r2SCAN gives WFeCo intermetallic (Imma) a Re ε_r at 633 nm wavelength of 3.3 and an imaginary relative permittivity (2nk) at 633 nm of 26. r2SCAN with HSE06 band edges gives V_Ge in Ge1 Ir1 Se1 (P2₁) (site 2a at 0.15 0 0.13) (remark: further charges may be stable) a N_unpaired (q = +1) of 1 and a N_unpaired (q = -1) of 1. r2SCAN shifted to the HSE06 gap gives TlHF2 (I4/mcm) an E_onset (direct absorption, α = 1/μm) of 4.84 eV, a theoretical onset energy in excess of the band gap E_g of 0.24 eV, an E_onset (direct absorption, α = 10/μm) of 5.42 eV, an absorption coefficient at 589 nm from direct transitions of 0.00 per μm and a theoretical maximum power conversion efficiency of a 0.5 μm thick solar cell from direct absorption of 0.0 %. HSE06 predicts that Sr7CoRh8Te8O48 (P1) has a theoretical bandgap of 1.6 eV. r2SCAN+rVV10 predicts that tin telluride (Sn₅Te₆) (R3̄m) has a barrier height for layer gliding of 1.68 meV/Å² and a sliding energy barrier (higher value if there are two interlayer gaps) of 1.68 meV/Å². r2SCAN+U gives nickel oxide (Ni₅O₈) (R3̄m) a phonon mean free path at 50% cumulative lattice thermal conductivity at 300 K (BTE, r2SCAN+U) of 79.7 nm and a 4-phonon to total scattering rate ratio τ_4ph⁻¹/τ_tot⁻¹ for heat-carrying modes (phonon BTE, r2SCAN+U, 300 K) of 3.0 %. r2SCAN gives Sr₂AgAu₃Al₄ intermetallic (P4̄m2) an unscreened free-carrier plasma energy ħω_p of 4.77 eV, a lowest unscreened intraband plasma energy over electric-field directions of 3.02 eV, a first (lowest) plasmon energy of 8.58 eV, a plasmonic quality factor −ε_1/ε_2 at 633 nm of 0.67, a solar absorptance α_s (opaque) of 30 % and a visible transmittance T_vis at a film thickness of 10 nm of 30 %. HSE06 gives C₁₂H₁₂CdN₁₂(110) surface (P1̄) (top layer H, then H and N, from the bulk band edges) a surface electron affinity (EA) of 1.4 eV. r2SCAN+SOC predicts that Ge1 Te4 Zn2 (I4̄2m) (remark: The undoped crystal's own electrons and holes change the coefficient by 10 μV/K or more up to 10¹⁸ per cm³ at 600 K and up to 10¹⁹ at 900 K, and the second set's often at heavier doping and lower temperature too. Those values hang on the gap, and on giving electrons and holes the same relaxation time. r2SCAN usually makes a gap too narrow. HSE06 gives these bands a gap of 0.88 eV) has a Seebeck coefficient S_a of the undoped material at 300 K of -57 uV/K, a Seebeck coefficient S_a of the undoped material at 600 K of -10 uV/K, a Seebeck coefficient S_a of the undoped material at 900 K of -8 uV/K, an undoped c-axis Seebeck coefficient at 300 K of 70 uV/K, an undoped c-axis Seebeck coefficient at 600 K of 72 uV/K and an undoped c-axis Seebeck coefficient at 900 K of 88 uV/K. r2SCAN gives NiPd14Pt (Amm2) a plasma energy of 4.54 eV, a Fermi-surface rms average of v_F of 3.17 ×10⁵ m/s, a ρ_0λ product of 10.1 ×10⁻¹⁶ Ω m², an ω_p,min of 3.85 eV, a maximum plasma frequency of 4.94 eV and a figure of merit ρλ along the optimal transport axis of 8.96 ×10⁻¹⁶ Ω m². r2SCAN gives MgPdAg₂ intermetallic (P4/mmm) an EFG V_zz (Mg) of 0.69 ×10²¹ V/m², an asymmetry parameter η of the Mg EFG tensor of 0.00, an absolute value of eQV_zz/h at the magnesium nucleus of 3.30 MHz, a max. NQR freq. (Mg) of 0.989 MHz, an EFG V_zz (Pd) of -4.87 ×10²¹ V/m² and an asymmetry parameter η of the Pd EFG tensor of 0.00. PBEsol gives Si4N4SO (Cm) a CBM effective mass of 0.75 m0. r2SCAN predicts that a random substitutional alloy of La₀.₂₅Mg₀.₇₅CoGe (P4/nmm) has a mean absolute spin magnetic moment within Co atomic spheres of 0.74 Bohr magnetons. r2SCAN+rVV10 with HSE06 band edges predicts that GaTe on Mo0.75W0.25Te2 (remark: this method failed a lab check: barrier for holes) has a valence band discontinuity ΔE_v (positive if higher in Mo₀.₇₅W₀.₂₅Te₂) of 0.654 eV. r2SCAN predicts that Cu1 O4 P1 Tl1 (C2/c) has a bulk modulus K of 30 GPa. r2SCAN gives Nd1 O2 Pu1 Sb2 Zn2 (P4mm) a CBM effective mass of 17.00 m0. r2SCAN gives strontium iron oxide (Sr₂FeO₃) (Immm) a highest spin moment of any atom of 3.478 Bohr magnetons. Experimentally, Sr2FeO3 (phase not stated) has an ordered moment of 3.1 μB (for Fe). r2SCAN predicts that Sr (R-3m) has a density of states at the Fermi level of 0.99 per eV per atom. r2SCAN gives Zr₄IrAu intermetallic (P4/mmm) an average Bader volume of Zr of 17.8 Å³, an average Bader volume of Ir of 25.1 Å³ and an average Bader volume of Au of 25.7 Å³. r2SCAN+rVV10 predicts that As2 Si1 Sr1(110) surface (I4̄2d) has a surface IP of 4.1 eV. PET-OMAD-S (machine-learned potential) predicts that Pd1 Rb2 S1 Se1 (Imm2) has a formation energy per atom of -0.9 eV atom⁻¹. PET-OMat-S (machine-learned potential) gives Al2 As5 Ga2 In3 Sb2 (Cm) a lowest optical-branch frequency at the BZ center (negative for an imaginary mode) of 37.05 cm⁻¹. SCAN gives Heusler Mn₂VGa a formation energy per atom of -0.3 eV atom⁻¹. HSE06 predicts that lithium cadmium gallium sulfide (LiCd₂GaS₄) (I4̄2m) has a theoretical E_g (direct) of 3.07 eV and a theoretical E_g (with SOC) of 3.05 eV. r2SCAN+rVV10 predicts that calcium rhodium antimonide (Ca₂RhSb₂) (C2/m) has an ε″ (interband, 3 eV) of 8.7 and an ε″ (interband, 5 eV) of 7.0. revTPSS gives Al2 Se1 Te1 Zr2 (P4mm) (-1% biaxial strain in the (110) plane) a D(E) averaged from about 0.2 eV below to about 0.2 eV above E_F of 0.683 states/eV per atom, a strain energy E_s of 1.275 meV/atom and a direction-averaged in-plane stress σ_ip (positive for tension) of -0.783 GPa. HSE06 predicts that V_Li in Li1 N3 Si2 (Cmc2₁) (remark: further charges may be stable) has an E(0/-1) - E_VBM of 0.89 eV and an E_CBM - E(0/-1) of 5.61 eV. r2SCAN predicts that Rh₂GaAl intermetallic (Fm3̄m) has a bulk modulus K of 216 GPa. r2SCAN gives the (001) surface of magnesium palladium fluoride (Mg₂PdF₈) (C2/m) (top layer 2 F, then MgF₂, from the bulk band edges) a surface IP of 9.3 eV. r2SCAN+SOC predicts that electrons in the conduction band of Ca₃N₂ (tricalcium dinitride) (C2/m) has a maximum PF/τ at 300 K with a Seebeck coefficient of at least 100 μV/K in magnitude of 2.3 ×10¹⁰ W/(m K² s). rVV10 predicts that lead bismuth sulfide (PbBi₂S₄) (Pnma) has a theoretical bandgap of 1.0 eV. MS-B86bl predicts that Ta₄W₃Ru intermetallic (Pmmm) has a D(E) averaged from about 0.4 eV below to about 0.4 eV above E_F of 0.495 states/eV per atom.